First-principles data

ZrRh2Zn (P4/mmm) | r²SCAN | energy above hull 70 meV/atom | cohesive energy 5.29 eV/atom | states at Fermi level 0.38 per eV per atom | unenhanced Sommerfeld coefficient 3.56 mJ/(mol K²) | density 9.73 g/cm³